| compound | space group | theory | result |
|---|---|---|---|
| BeB₂CN₄ | Pmmn, No. 59 | DFT-HSE06 | cell volume V (Z = 2) 173.9 Å³ |
| K2NaAgF6 | Fm-3m | DFT-HSE06 | cell volume V (40 atoms) 627.6 Å³ |
| Ba₃In₂O₆ | I4/mmm, No. 139 | r2SCAN+rVV10 | unit cell volume 377.7 Å³; number of formula units Z 2; volume per atom 17.17 Å³ |
| HfZrPd₂Ge₂ | Pmn2₁, No. 31 | HISS+SOC | cell volume 201.2 Å³; number of formula units Z 2; volume per atom 16.77 Å³ |